Calculations on Y2NbIr4Ga3 [P-4m2] with r2SCAN yield a volume of the conventional unit cell (10 atoms) of 184.3 Å³. Calculations on CoCaCr4O8 [F-43m] with PET-OMat-S (machine-learned potential) (remark: not the ground state) yield a conventional cell volume (56 atoms) of 650.1 Å³. With LDA, we obtain for Sr2CaPd3Si6 [C2/m] a unit cell volume (Z = 2) of 462.8 Å³ and a volume per atom of 19.28 Å³. With PBEsol, we obtain for MnFePtCo [Imm2] a unit cell volume of 94.84 Å³, a number of formula units Z of 2 and a volume per atom of 11.86 Å³. With r2SCAN, we obtain for MgAl2O4 [Cmmm] a cell volume V (Z = 2) of 143.1 Å³ and a volume per atom of 10.22 Å³. Calculations on BaIrNiAs2 [I-4m2] with r2SCAN yield a cell volume (Z = 2) of 209.3 Å³ and a volume per atom of 20.93 Å³. With r2SCAN, we obtain for Cu2AuSn [Fm-3m] (remark: doubtful) a unit cell volume (16 atoms) of 251.7 Å³. With PBEsol, we obtain for Co3Pt4Ni2 [C2/m] a unit cell volume (18 atoms) of 227.8 Å³. With PBE, we obtain for bcc Sb a unit cell volume (2 atoms) of 54.48 Å³. Calculations on N2O4 [P2_1/c] with r2SCAN+rVV10 yield a volume of the unit cell of 146.3 Å³, a number of formula units Z of 2 and a volume per atom of 12.19 Å³. With r2SCAN+rVV10, we obtain for ScOBr [Pmmn] a unit cell volume of 120.8 Å³, a number of atoms in the cell of 6 and a volume per atom of 20.14 Å³. With r2SCAN, we obtain for CsBiCr2O8 [P-3] a volume of the unit cell (Z = 1) of 225.4 Å³. Calculations on K4Na5Rh2O9 [P-1] with r2SCAN yield a cell volume of 301.2 Å³ and a number of formula units Z of 1. With r2SCAN+rVV10, we obtain for Li2GdGaSe4 [I-42m] a cell volume V of 345.6 Å³ and a number of atoms in the cell of 16. Calculations on Sr2Zn3O5 [Immm] with r2SCAN yield a unit cell volume (20 atoms) of 258.2 Å³ and a volume per atom of 12.91 Å³. Calculations on ordered In0.4Al0.6Sb [Imm2] with PET-MAD-S 1.6 (machine-learned potential) yield a unit cell volume (20 atoms) of 631.3 Å³.